With DFT (r2SCAN), we obtain for Co2 Sc3 Zn1 (#123) a C11 of 169 GPa, a C12 of 51.4 GPa, a C13 of 58.0 GPa, a C33 of 149 GPa, a C44 of 63.6 GPa and a C66 of 61.1 GPa.